1. rhombohedral Fe1 Ir1 (space group R-3m): MACE-MPA-0 (machine-learned potential) unit cell volume (hexagonal axes, 6 atoms) 80.70 Å³
2. tetragonal Ba3 O12 Re2 Sr1 Ti2 (space group I-42d): r2SCAN conventional cell volume 1022 Å³, number of formula units Z 4
3. SrPdAuSiGe (space group C2): PET-OMat-S (machine-learned potential) unit cell volume (Z = 2) 202.7 Å³
4. trigonal Al1 C2 Nb1 Ti2 (space group P3m1): MACE-MPA-0 (machine-learned potential) cell volume (12 atoms) 156.3 Å³
5. Bi15V16SbO64 (space group I-4m2): r2SCAN unit cell volume 2740 Å³, number of formula units Z 2, volume per atom 14.27 Å³
6. Ba2AlSbO6 (space group Fm-3m): r2SCANh unit-cell volume (40 atoms) 502.0 Å³
7. tetragonal Cs2 K2 O4 Ti1 (space group I-42m): r2SCAN+rVV10 volume of the conventional unit cell (Z = 2) 461.2 Å³, volume per atom 25.62 Å³
8. tetragonal B1 Lu1 Pt3 (space group P4mm): PET-OMAD-S (machine-learned potential) cell volume V (Z = 1) 76.37 Å³